Computed values

Calculations on ZrMoN [P4/nmm] with r²SCAN yield a volume of the unit cell (Z = 2) of 80.76 Å³.